[r²SCAN] Li2AuSn (space group F-43m): Drude plasma frequency = 6.90 eV, Fermi velocity vF (rms) = 11.3 ×10⁵ m/s, resistivity–mean free path product (ρλ) = 11.9 ×10⁻¹⁶ Ω m²